Computed values

N12 predicts that W2Mo3 (I4/mmm, #139) has a unit-cell volume of 155.7 Å³, a number of formula units Z of 2 and a volume per atom of 15.57 Å³.
GFN1-xTB (tight binding) gives GaAs (P63/mmc) a unit-cell volume of 79.20 Å³ and a number of atoms in the cell of 4.
DFT (PBEsol) gives KLi3S2 (R-3m, #166) a unit-cell volume (hexagonal axes) of 327.9 Å³ and a number of formula units Z of 3.
hybrid DFT (HSE06) gives MgCaZn3O5 (Imm2, #44) a unit-cell volume (Z = 2) of 257.7 Å³.
r²SCAN+U gives BiCoOsO6 (P312, #149) a unit-cell volume of 108.1 Å³ and a number of formula units Z of 1.
HSE12s gives In3Ag2Co2Sb3 (P3m1, #156) a unit-cell volume of 213.7 Å³ and a number of formula units Z of 1.
TM gives Co4N (Pm-3m, #221) a unit-cell volume of 50.28 Å³ and a number of atoms in the cell of 5.
PET-MAD-S 1.6 (machine-learned potential) predicts that Na2HgSnSSe3 (Cm, #8) has a unit-cell volume (16 atoms) of 477.4 Å³.
vdW-DF-C09 gives W2S3Se (P3m1, #156) a unit-cell volume of 107.2 Å³ and a number of formula units Z of 1.
SCAN+rVV10 predicts that C3H3BrN2O3 (P21/m, #11) has a unit-cell volume of 270.1 Å³ and a number of atoms in the cell of 24.
HSE12 predicts that SrMgIrGa (R3m) has a unit-cell volume (hexagonal axes, Z = 3) of 284.0 Å³.
DFT (r2SCAN) predicts that C2SiGe3 (Imm2, #44) has a unit-cell volume of 184.5 Å³, a number of formula units Z of 2 and a volume per atom of 15.37 Å³.